First-principles data

Within r²SCAN, ErAu in contact with 4H-SiC(0001) is found to have an interface energy of 1.38 J/m².
TiGe₂ in contact with Ga₂AsP(001) was studied in r²SCAN, where its interface energy equals 0.91 J/m².
ScGe on BP(001) was studied in r²SCAN, where its interface energy equals 0.74 J/m².
Within r²SCAN, Zr3Si2 on β-Ga2O3(001) is found to have an interface energy of -2.22 J/m².
Ni2Si on Si(001), with segregated As was studied in r²SCAN, where its interface energy equals 1.17 J/m².
Zr₃Au in contact with Ge(110) was studied in r²SCAN, where its interface energy equals -0.92 J/m².
Within r²SCAN, Au/W is found to have an interface energy of 1.269 J/m² and a work of separation of 3.149 J/m².
Within r²SCAN, Ru2Si on SiGe(110) is found to have an interface energy of -0.00783 J/m².
Pt in contact with InAlP₂(001) was studied in r²SCAN, where its interface energy equals -1.53 J/m².
Within r²SCAN, Ni₂In in contact with GaSb(001) is found to have an interface energy of 0.36 J/m².
Within r²SCAN, Gd₃Si₅ in contact with Si(001), with segregated P is found to have an interface energy of 0.85 J/m².
BaSi₆ in contact with 6H-SiC(000-1) was studied in r²SCAN, where its interface energy equals 1.26 J/m².
Within r²SCAN, LaGa₂ in contact with GaAs(110) is found to have an interface energy of 0.36 J/m².
ZrVSi in contact with diamond(110) was studied in r²SCAN, where its interface energy equals 3.22 J/m².
Y on BeTe(110) was studied in r²SCAN, where its interface energy equals -1.33 J/m².
Within r²SCAN, Ti₃AlC₂ in contact with ZnO(10-10) is found to have an interface energy of -2.96 J/m².